First-principles data

WMo₃S₄Se₄ in #156
functional: PET-OMat-S+D3(BJ) (machine-learned potential)
conventional cell volume (12 atoms): 223.8 Å³

CaYSi₄N₇ in #173
functional: r2SCAN meta-GGA
volume of the unit cell (26 atoms): 302.1 Å³
volume per atom: 11.62 Å³

O3-NaTiO2 in R-3m
functional: r2SCAN meta-GGA
unit cell volume (hexagonal axes, 12 atoms): 127.1 Å³

ScVN₂ in #194
functional: r2SCAN meta-GGA
volume of the unit cell: 77.44 Å³
number of formula units Z: 2

KNiBr₃ in #194
functional: r2SCAN+rVV10
cell volume V (Z = 2): 273.6 Å³

HfTi₂NbN₄ in #10
functional: DFT (PBE)
conventional cell volume: 83.52 Å³
number of atoms in the cell: 8

RhSbSe in #198
functional: r2SCAN meta-GGA
unit cell volume (12 atoms): 241.1 Å³

YOs in #194
functional: HSE06 hybrid DFT
unit cell volume (Z = 2): 93.36 Å³
volume per atom: 23.34 Å³

GeTaCSn in #25
functional: DFT (PBEsol)
volume of the unit cell (4 atoms): 77.85 Å³

MgLiAgTiSe₄ in #82
functional: r2SCAN meta-GGA
unit cell volume (Z = 2): 406.4 Å³

ZnSnSb2 in I-42d
functional: MACE-MPA-0 (machine-learned potential)
volume of the unit cell (Z = 4): 515.0 Å³

HfWTiO₆ in #44
functional: DFT (PBE)
unit-cell volume: 184.3 Å³
number of formula units Z: 2

BaCu2Se2 in I4/mmm
functional: PBE+D3
cell volume V (Z = 2): 211.3 Å³
volume per atom: 21.13 Å³

Co₄Ni₂Al₉ in #146
functional: PET-OMat-S (machine-learned potential)
unit cell volume (hexagonal axes, 45 atoms): 616.9 Å³
volume per atom: 13.71 Å³

Cs2Rb3KAt6 in Cm
functional: DFT (PBEsol)
unit cell volume: 1280 Å³
number of formula units Z: 2
volume per atom: 53.34 Å³

Sb2F5 in Cmmm
functional: r2SCAN+rVV10
cell volume (Z = 2): 293.2 Å³